Calculated properties

| Crystal | Space group | Theory | Result |
|---|---|---|---|
| Ga1 N8 Sc5 Y2 | P4/mmm, No. 123 | PET-MAD-S 1.6 (machine-learned potential) | unit cell volume 192.7 Å³; number of formula units Z 1 |
| Cr2 Fe2 K1 Se5 | R3m, No. 160 | r²SCAN | unit cell volume (hexagonal axes) 605.4 Å³; number of atoms in the cell 30; volume per atom 20.18 Å³ |
| B2 Eu1 O6 Zr1 | R-3c, No. 167 | r²SCAN | unit cell volume (hexagonal axes) 732.0 Å³; number of formula units Z 6 |
| Al5 Fe3 | P4/mmm, No. 123 | r²SCAN | unit cell volume (8 atoms) 97.66 Å³ |
| Ge1 Ni4 Si3 | Pm, No. 6 | PET-OMat-S (machine-learned potential) | unit cell volume 99.97 Å³; number of formula units Z 1 |
| S1 Se1 Tl1 | P21/c, No. 14 | MACE-MPA-0+D3(BJ) (machine-learned potential) | unit cell volume 339.6 Å³; number of atoms in the cell 12 |
| Au1 Ca2 Pd1 | Fm-3m, No. 225 | PET-OMAD-S (machine-learned potential) | unit cell volume (16 atoms) 348.9 Å³ |
| Cd3 Se1 Te5 Zn3 | P3m1, No. 156 | Stillinger-Weber (force field) | unit cell volume 359.9 Å³; number of formula units Z 1; volume per atom 29.99 Å³ |
| As1 Ga1 In2 Sb2 | Cm, No. 8 | GGA-PBE | unit cell volume 382.7 Å³; number of formula units Z 2; volume per atom 31.89 Å³ |
| Ga3 In1 Se4 | P3m1, No. 156 | r²SCAN+rVV10 | unit cell volume 411.2 Å³; number of atoms in the cell 16 |
| Ag2 Mg1 Sb1 | I4/mmm, No. 139 | r²SCAN | unit cell volume 160.0 Å³; number of atoms in the cell 8 |
| KBaZrTaO6 | P4/nmm | r²SCAN | unit cell volume (20 atoms) 277.0 Å³ |